Mn3PtAs (space group P-4m2) was studied in DFT-PBEsol, where its ΔE$_f$ equals 0.31 eV per atom.
Within DFT-r2SCAN, Cu3In (space group P63/mmc) is found to have a ΔE$_f$ of -0.01 eV per atom.
Pb5Tc2O12 (space group Cmcm) was studied in DFT-r2SCAN, where its ΔE$_f$ equals -1.41 eV per atom.
Al$_2$RuNi (space group P4/mmm, #123) was studied in DFT-r2SCAN, where its ΔE$_f$ equals -0.78 eV per atom.
Within DFT-r2SCAN, Zn$_5$CuTi$_6$ (space group Cmmm, #65) is found to have a ΔE$_f$ of -0.20 eV per atom.
Within r2SCAN+rVV10, Y$_4$CP (space group C2/c, #15) is found to have a ΔE$_f$ of -0.77 eV per atom.
Within vdW-DF3-opt1, HgAsP (space group P3m1, #156) is found to have a ΔE$_f$ of 0.08 eV per atom.
Within DFT-r2SCAN, AuMgGd (space group P$\bar{6}$2m, #189) is found to have a ΔE$_f$ of -0.69 eV per atom.
In the lab, InAsO4 (phase not stated) shows a formation enthalpy of -1.69 eV/atom (298 K). InAsO4 (space group P2/c) (no spin) was studied in r2SCAN+rVV10, where its ΔE$_f$ equals -1.61 eV per atom.
Within DFT-r2SCAN, NiTaSi$_2$ (space group Cmcm, #63) is found to have a ΔE$_f$ of -0.31 eV per atom.
MgZn2Te3 (space group Imm2) was studied in DFT-r2SCAN, where its ΔE$_f$ equals -0.72 eV per atom.
Within r2SCAN+rVV10, ZnAg$_2$GeTeS$_3$ (space group P1, #1) is found to have a ΔE$_f$ of -0.38 eV per atom.
TiAl$_2$La$_2$SrO$_9$ (space group I4/mmm, #139) was studied in DFT-HSE06, where its ΔE$_f$ equals -3.38 eV per atom.
TiNi$_2$O$_4$ (space group Fd$\bar{3}$m, #227) was studied in DFT-r2SCAN, where its ΔE$_f$ equals -2.10 eV per atom.
B20 MnGe was studied in DFT-PBEsol, where its ΔE$_f$ equals -0.14 eV per atom.
Within DFT-r2SCAN, VTiNaO$_5$ (space group C2/c, #15) is found to have a ΔE$_f$ of -2.81 eV per atom.